Simulation summary

1. Rh6ZnGa5 in Cmmm, No. 65: r²SCAN single-crystal elastic constant C44 95.9 GPa, single-crystal elastic constant C55 96.5 GPa, single-crystal elastic constant C66 88.2 GPa
2. Cs2Rb2AuBr3 in Cmmm, No. 65: BEEF-vdW (remark: doubtful) average electron effective mass 0.69 m0
3. In2CH2 in P-3m1, No. 164: r²SCAN formation energy per atom 0.6 eV per atom
4. CaRh3Ga2 in P6/mmm, No. 191: r²SCAN single-crystal elastic constant C11 207 GPa, single-crystal elastic constant C12 76.6 GPa, single-crystal elastic constant C13 118 GPa, single-crystal elastic constant C33 255 GPa, single-crystal elastic constant C44 76.2 GPa
5. Sr12Zn5In in Immm, No. 71: r²SCAN magnetization M 0.0 μB per atom
6. MgIrZn4 in P6/mmm: r²SCAN G 63.3 GPa, E 161 GPa, lateral contraction ratio ν 0.27, theoretical density 9.16 g/cm3, bulk modulus B 113 GPa, universal elastic anisotropy (AU) 0.15
7. EuGa2As2O7 in R32: r2SCAN shifted to the HSE06 gap long-wavelength index of refraction 1.77, ε∞ 3.13, RI at 589 nm 1.82, optical anisotropy Δn in the long-wavelength limit 0.051, birefringence at a wavelength of 589 nm 0.045, energy at which direct absorption first reaches 1 per micrometre 2.72 eV
8. C4H11NO2Te in Pmn21, No. 31, pressurized to 1.5 GPa: LDA calculated minimum direct energy gap 2.385 eV
9. TaMoN in P4/nmm: r²SCAN Ta phonon band center 149 cm^-1, Mo phonon band center 232 cm^-1, N phonon band center 532 cm^-1
10. MnO in Cmc21: PBEsol (remark: doubtful: it relaxed to a cell whose proportions differ from the given one's by over 8%) magnetization M 0.0 μB per atom
11. LiInMo2O8 in C2/c, No. 15: r²SCAN Li phonon band center 288 cm^-1, In phonon band center 166 cm^-1, Mo phonon band center 278 cm^-1, O phonon band center 456 cm^-1
12. Ba3ZrSn2O9 in P-3m1, No. 164, 600 K: r²SCAN lattice contribution to the thermal conductivity parallel to a 3.6 W m-1 K-1, LTC along the b-axis 3.6 W m-1 K-1, c-axis phonon thermal conductivity kph 3.6 W m-1 K-1
13. corundum-type In2O3: r²SCAN rate of change of band-gap energy with temperature at room temperature -0.67 meV/K, zero-point renormalization of the band gap -371 meV, band-gap renormalisation ΔEg at room temperature -481 meV, Eg(300 K) − Eg(0 K) -110 meV, average electronic contribution to the dielectric constant 4.50; vs measured: In2O3 (Ia-3): electronic permittivity 4.08 (single crystal)
14. Ca2AlSbO6 in C2/m, No. 12: HSE06 volume per atom 11 Å^3/atom
15. tetragonal BPO4(100) with a tetragonal TaTe4(100) overlayer: r2SCAN+rVV10 with HSE06 band edges (remark: this method failed a lab check: a barrier's change between two metals on one substrate) electron Schottky barrier 2.44 eV, hole Schottky barrier 7.20 eV
16. Cu6Ga2N in Fm-3m: HSE06 (remark: doubtful) density of states N(E) averaged over approximately EF ± 0.2 eV 0.264 states/eV per atom
17. ZnSc6S5 in C2/m, No. 12: r²SCAN bulk elastic modulus 95 GPa
18. Ni6SiTe2 in I4mm: r²SCAN 3d-projected local density of states at the Fermi level per eV per nickel atom 0.58, 3p-projected local density of states at the Fermi level per eV per silicon atom 0.28, 5s-projected local density of states at the Fermi level per eV per tellurium atom 0.021, 5p-projected local density of states at the Fermi level per eV per tellurium atom 0.41
19. rhombohedral NaRhO2(10-14)/rock-salt MgO(100) heterostructure: r2SCAN+rVV10 with HSE06 band edges ΔEv (NaRhO2 relative to MgO) 1.41 eV, ΔEc (NaRhO2 relative to MgO) -2.04 eV
20. Ca2SnTe3 in Immm, No. 71, +1% uniaxial deformation along [010]: PBEsol total energy per atom referenced to zero strain 0.991 meV per atom, uniaxial normal stress (compression negative) 0.991 GPa
21. Y2Fe7B3 in P6/mmm: r²SCAN dNN(Fe–B) 2.11 angstrom, nearest-neighbour Fe–Fe distance 2.51 angstrom, dNN(Y–Fe) 2.93 angstrom
22. LiBrO4·3H2O in P63mc, No. 186, CB electrons: HSE06+SOC Seebeck coefficient S at T = 900 K and doping concentration 1e+18 cm⁻³ -615 μV K⁻¹, Seebeck coefficient S at T = 900 K and doping concentration 1e+19 cm⁻³ -417 μV K⁻¹, Seebeck coefficient S at T = 900 K and doping concentration 1e+20 cm⁻³ -225 μV K⁻¹, Seebeck coefficient S at T = 900 K and doping concentration 1e+21 cm⁻³ -68 μV K⁻¹
23. Sb4Se3 in R-3m, No. 166, CB electrons: r2SCAN+SOC (remark: The undoped crystal's own electrons and holes change the coefficient by 10 μV/K or more up to 10¹⁹ per cm³ at 300 K, up to 10²⁰ at 600 K and up to 10²⁰ at 900 K, and the second set's often at heavier doping and lower temperature too. Those values, of which some even have their sign reversed, hang on the gap, and on giving electrons and holes the same relaxation time. r2SCAN usually makes a gap too narrow. HSE06 gives these bands a gap of 0.04 eV) maximum PF/τ at room temperature with a Seebeck coefficient of at least 100 μV/K in magnitude 21 ×10¹⁰ W/(m K² s)
24. CeSn3 in Pm-3m, No. 221: r2SCAN+rVV10, corrected for spin-orbit coupling formation energy per atom -0.6 eV per atom; vs measured: formation enthalpy -49.08 kcal/mol (AuCu3 type, 298 K, DTA)
25. cubic TiRu(111) covered by fcc Cu(111): r2SCAN+rVV10 W_sep 3.68 J m-2, shortest distance across the interface 2.44 angstrom, contact potential Vc 0.722 eV
26. AgAl in Fmm2, No. 42, Au incorporated on the Ag sublattice (Au_Ag) (site 2 of 4), sublattice concentration 1/12: r²SCAN density of states N(E) averaged over approximately EF ± 0.4 eV 0.333 states/eV per atom
27. Ba4AgCuO6 in Cmcm: r2SCAN shifted to the HSE06 gap calculated onset energy in excess of the band gap Eg 0.14 eV, energy at which direct absorption first reaches 10 per micrometre 2.50 eV, absorption coefficient at 589 nm from direct transitions 0.00 per μm, ideal solar conversion efficiency of a 0.5 micron thick PV cell without phonon-assisted absorption 13.0 %
28. Ce2Co3P2N2 in I4/mmm: r2SCAN+rVV10 maximum atomic magnetic moment μ_max 1.38 μB, Js 0.09 T, spin polarization ratio at the Fermi energy (absolute value) 52 %
29. Sr2CdO2ClBr in I4mm, No. 107: r2SCAN+D3(BJ) (remark: without LO-TO splitting) highest optical phonon frequency at Γ 582 cm^-1
30. PbTiF6 in Fm-3m, No. 225, +3% uniaxial deformation along [001]: HSE06 calculated minimum direct energy gap 5.580 eV
31. Ca2B6O11 in P21/c, interstitial H: r2SCAN with HSE06 band edges (+1/−1) defect level above the top of the valence band 3.79 eV, (+1/−1) defect level below the bottom of the conduction band 3.73 eV
32. C16H14N2O3 in P-1, No. 2: r2SCAN+rVV10 2p-projected electron count per N site in the occupied bands 3.5, occupied N 2p band centre relative to the VBM -6.04 eV